First-principles data

| Crystal | Space group | Case | Theory | Remark | Result |
|---|---|---|---|---|---|
| Hf2Ba3O7 | I4/mmm | substitutional N impurity at the O site, 8g site at (0, 0.5, 0.1) | r²SCAN with HSE06 band edges | further charges may be stable | ZPL (e⁻ capture at q = 0) 3.12 eV |
| ScSiSe3 | R-3 | interstitial H atom | r²SCAN+rVV10 with HSE06 band edges | - | ZPL (e⁻ capture at q = 0) 1.11 eV; Franck–Condon relaxation energy on electron trapping by the 0 charge state 0.34 eV; ⟨ħω⟩ (e⁻ capture, initial q = 0) 58 meV; lower limit of the Huang-Rhys parameter for electron capture at q = 0 5.8; classical energy barrier to non-radiative electron capture by the defect in charge state 0 0.45 eV; emission peak energy for radiative electron capture in charge state 0 0.78 eV |